Crystal, Symmetry, Functional, Remark, Total spin moment [μB/formula unit]
Co1 Fe1 Mn1 Ni5, P4/mmm, EV93, another spin order may be lower, 10.71
AgCuInGaTe4, I-4, r2SCAN, -, 0.00
Be1 H1 Ni2, P-4m2, r2SCAN, -, 0.00
Li15Ca5LaF28, P4mm, r2SCAN, -, 0.00
Tl3AsO4, P63, r2SCAN, -, 0.00
Co1 Fe1 V8 Zn2, I4/mmm, mBEEF, doubtful; another spin order may be lower, 1.95
Mg1 Se5 Zn4, I-4, r2SCAN, -, 0.00
Pd8 Ra3, C2/m, BEEF-vdW, -, 0.00
In3 Mg2 Pd3, P63/mcm, MS2, -, 0.00
CaCe(PO4)2, I-4m2, r2SCAN+rVV10, -, 0.00
Ba8RuSi, P4/nmm, r2SCAN, -, 0.01
Fe1 Mn1 P8, Cc, PBE, another spin order may be lower, 1.0
C40 VSi2, P6422, optB86b-vdW, -, 0.00
ScFeNiSi3, I4/mmm, PBE, -, 0.00
Cr1 F8 Li2 Tl1, Cmmm, r2SCAN+U, -, 3.0
Cr1 Rb4 Se4, P42/nmc, r2SCAN+rVV10, the magnetic order is undecided, 2.00
boron nitride, F-43m, r2SCAN+rVV10, -, 0.00
Cl1 La3 O3, R-3, r2SCAN, -, 0.00
LaSi3As5, R3m, r2SCAN+rVV10, -, 0.00
Br4 K1 Sc1, I41/a, r2SCAN, -, 0.00
NaAgMnTe2, P3m1, r2SCAN, -, 0.00
Al1 C1 O1 Sc1, R-3m, r2SCAN+rVV10, -, 0.00
Cr4 F2 O5, P-1, r2SCAN+U+rVV10, -, 0.00
Fe1 Sn1 Y4, P-1, r2SCAN, -, 0.92